Compound	Space group	Functional	Result
Rb2LiAlF6	Fm-3m	r²SCAN	centre of the filled Rb p states -6.21 eV
orthorhombic RbSc2F7	#65	r²SCAN	centre of the filled Rb p states -6.31 eV
tetragonal rubidium fluoroborate	#137	r²SCAN	centre of the filled Rb p states -6.03 eV; height of the F p band's lower edge above the Rb p band's upper edge 1.09 eV
cubic perovskite rubidium magnesium trifluoride	#221	r²SCAN	centre of the filled Rb p states -6.28 eV